First-principles data

PtS₄Se₄Sn₃ (C2/m) / DFT-PBEsol / cell volume V (Z = 2) 580.6 Å³
AcFeO₃ (R3̄c) / r2SCAN+U / cell volume V (hexagonal axes, 30 atoms) 381.0 Å³ / volume per atom 12.70 Å³
rocksalt CaSe / DFT-PBEsol / cell volume V 202.9 Å³ / number of formula units Z 4
α-ZrSi (Pnma) / DFT-r2SCAN / cell volume V (8 atoms) 141.3 Å³
GeMgO₃ (P2₁/m) / HSE06+D3 / cell volume V 121.2 Å³ / number of formula units Z 2
O₆Sc₃V (R3) / DFT-PBEsol / cell volume V (hexagonal axes) 333.1 Å³ / number of atoms in the cell 30 / volume per atom 11.10 Å³
wurtzite SeZn / PET-OMat-S (machine-learned potential) / cell volume V (4 atoms) 94.60 Å³
Pd3Se (Cmcm) / DFT-r2SCAN / cell volume V 266.6 Å³ / number of atoms in the cell 16
Ba₂FeLaO₆ (Fm3̄m) / DFT-PBEsol (remark: not the ground state) / cell volume V (Z = 4) 577.3 Å³ / volume per atom 14.43 Å³
CaO₅PbSTi₂ (Amm2) / SevenNet-0 (machine-learned potential) / cell volume V 303.2 Å³ / number of formula units Z 2
YScInN3 (Imm2) / DFT-PBE / cell volume V 158.4 Å³ / number of formula units Z 2 / volume per atom 13.20 Å³
As₄NiPd₃Zn₄ (P4̄3m) / DFT-r2SCAN / cell volume V (12 atoms) 201.1 Å³ / volume per atom 16.75 Å³
LiRuO3 (C2/c) / DFT-r2SCAN / cell volume V 439.6 Å³ / number of formula units Z 8
Zr12AlGaO2 (R-3) / BEEF-vdW / cell volume V (hexagonal axes, 48 atoms) 955.1 Å³
Ba₂Pt (R3̄m) / DFT-r2SCAN / cell volume V (hexagonal axes, 9 atoms) 413.7 Å³
Cd₃Hg₃S₂SeTe₃ (Cm) / DFT-PBEsol / cell volume V 723.3 Å³ / number of atoms in the cell 24
carlinite (STl₂) / BLYP / cell volume V (hexagonal axes, Z = 27) 5786 Å³ / volume per atom 71.43 Å³
AlCrP (I4mm) / r2SCAN+rVV10 / cell volume V 72.60 Å³ / number of formula units Z 2
GeInLa₂ (Amm2) / DFT-PBEsol / cell volume V 229.4 Å³ / number of formula units Z 2 / volume per atom 28.68 Å³
Br₆CaPbRb₂ (Fm3̄m) / DFT-HSE06 / cell volume V (Z = 4) 1592 Å³
LaNRh₂Si₂ (I4/mmm) / DFT-r2SCAN / cell volume V (12 atoms) 190.2 Å³
HfO₄Zr (P2₁) / DFT-PBE / cell volume V (12 atoms) 142.2 Å³ / volume per atom 11.85 Å³
ZrGa2-type Al₂Ti / MS-PBEl / cell volume V (12 atoms) 191.6 Å³ / volume per atom 15.97 Å³
Co₇Fe₂Si₃ (Immm) / DFT-r2SCAN / cell volume V (Z = 2) 258.7 Å³
Al₄CsLiSb₂Te₄ (Imm2) / optB86b-vdW / cell volume V (24 atoms) 765.6 Å³ / volume per atom 31.90 Å³
NbSi₄W (I4₁/amd) / PET-MAD-S 1.6 (machine-learned potential) / cell volume V (Z = 4) 333.2 Å³
F₆NaU (R3̄) / SevenNet-0 (machine-learned potential) / cell volume V (hexagonal axes, 24 atoms) 398.8 Å³ / volume per atom 16.62 Å³
alpha-OTi (C2/m) / DFT-r2SCAN / cell volume V (20 atoms) 215.0 Å³
NZr₄ (Pm3̄m) / PET-OMat-S (machine-learned potential) / cell volume V (5 atoms) 94.92 Å³ / volume per atom 18.98 Å³
As₂O₆Pb (P3̄1m) / PET-OMat-S (machine-learned potential) / cell volume V (9 atoms) 119.3 Å³
Ce₂FS₃ (Ibam) / DFT-r2SCAN / cell volume V (24 atoms) 567.4 Å³ / volume per atom 23.64 Å³
Al₃GaPd₄ (R3) / DFT-PBE / cell volume V (hexagonal axes) 356.6 Å³ / number of formula units Z 3 / volume per atom 14.86 Å³